Computed values

With r2SCAN with HSE06 band edges, we obtain for Va_Zn in Ba1 O7 Te2 Zn1 in Ama2 a unpaired electrons (charge -1) of 1 and a unpaired electrons (charge -2) of 0.00. Calculations on Zr on La's site in Ba2LaNbO6 in C2/m with r2SCAN with HSE06 band edges (remark: further charges may be stable) yield a unpaired electrons (charge +2) of 1 and a unpaired electrons (charge +1) of 0.00.